Simulation summary

* TiTaAlC (P-6m2, No. 187): r2SCAN density of states at the Fermi energy including spin-orbit interaction 0.34 per eV per atom, cohesive energy including spin-orbit coupling 6.58 eV per atom
* Sn3Sb2Se6 (P-3, No. 147): r²SCAN+rVV10 interband part of Im ε(ω) at a photon energy of 3 eV 21, interband part of Im ε(ω) at a photon energy of 5 eV 7.9
* InAl2NAs2 (P3m1), -3% biaxial strain in the (0001) plane: PET-OMAD-S (machine-learned potential) E(ε) − E(0) 19.54 meV/atom, average in-plane stress (tensile positive) -5.317 GPa
* Pr2Co12P7 (P-6, No. 174): r2SCAN 11 component of the elastic stiffness tensor in Voigt notation 335 GPa, 12 component of the elastic stiffness tensor in Voigt notation 130 GPa, 13 component of the elastic stiffness tensor in Voigt notation 115 GPa, 33 component of the elastic stiffness tensor in Voigt notation 296 GPa, 44 component of the elastic stiffness tensor in Voigt notation 106 GPa
* Ag2Cu2TiS4 (I-42m), holes: HSE06 + SOC thermopower S with 1e+18 carriers/cm³ at 600 K 714 uV/K, thermopower S with 1e+19 carriers/cm³ at 600 K 516 uV/K, thermopower S with 1e+20 carriers/cm³ at 600 K 321 uV/K, thermopower S with 1e+21 carriers/cm³ at 600 K 147 uV/K
* Lu(OH)2Cl (Pnma, No. 62): r²SCAN+rVV10 44 component of the elastic stiffness tensor in Voigt notation 56.7 GPa, 55 component of the elastic stiffness tensor in Voigt notation 24.9 GPa, 66 component of the elastic stiffness tensor in Voigt notation 33.0 GPa
* CaPo (Fm-3m), at 600 K: r²SCAN+rVV10 frequency at which the normalised accumulated lattice thermal conductivity for 100 nm crystallites reaches 50% 50 cm⁻¹, frequency at which the normalised accumulated lattice thermal conductivity for 100 nm crystallites reaches 90% 70 cm⁻¹
* Ba3PtO5 (P4/mbm, No. 127): HSE06 calculated smallest direct gap 0.26 eV
* Ca(110) on top of ScAl3N4(010) [wurtzite (11-20)]: r²SCAN+rVV10 with HSE06 band edges (remark: this method failed a lab check: a barrier's change between two metals on one substrate) n-SBH 2.03 eV, p-SBH 3.01 eV
* Sc5RuCu4 (P4/mmm): r2SCAN unscreened free-carrier plasma energy ħω_p 5.00 eV, lowest plasmon energy ħω_pl 12.84 eV, −Re(ε)/Im(ε) at a wavelength of 633 nm 0.10, α_s (opaque sample) 42 %, visible light transmittance of a 10 nm film 40 %, bandwidth of hyperbolic dispersion 0.00 eV
* BaAgAu3 (Cmcm): r2SCAN worst-axis ρ_0λ 102 ×10⁻¹⁶ Ω m²
* SrCa2F7 (Cm, No. 8): HSE06 calculated smallest direct gap 2.87 eV
* ordered Cs2.5Li0.5As (P6_3/mmc, No. 194): r²SCAN+rVV10 mean atomic volume 42.5 Å^3/atom
* CuGa2AsS2 (I-4m2, No. 119): r²SCAN shifted to the HSE06 gap long-wavelength index of refraction 2.84, high-frequency dielectric constant 8.08, n(589 nm) 3.05, Δn(λ → ∞) 0.065, birefringence at 589 nm 0.107, lowest photon energy with direct absorption coefficient α_dir ≥ 1 μm⁻¹ 1.19 eV
* Y2ScVO6 (R3, No. 146): r²SCAN+U 4d-projected electron count per Y site in the occupied bands 1.2, VBM-referenced center of mass of the occupied Y 4d partial DOS -4.35 eV, 3d-projected electron count per Sc site in the occupied bands 1.2, VBM-referenced center of mass of the occupied Sc 3d partial DOS -4.31 eV, 3d-projected electron count per V site in the occupied bands 3.1, VBM-referenced center of mass of the occupied V 3d partial DOS -2.22 eV
* ordered VW0.5Mo0.5 (Fm-3m, No. 225): r2SCAN root-mean-square Fermi speed ⟨v_F²⟩^(1/2) 6.80 10⁵ m/s, a-axis plasma energy ħω_p 7.74 eV, ω_p (E ∥ b) 7.74 eV, intraband plasma frequency for c-axis polarisation 7.74 eV